DFT results

compound & symmetry & theory & Ir 5d PDOS per atom integrated over occupied states & Ir 5d-band center vs. E$_{F}$ (occupied states) [eV] \\
\hline
LaTaIr & P4/nmm & r²SCAN & 7.8 & -3.47 \\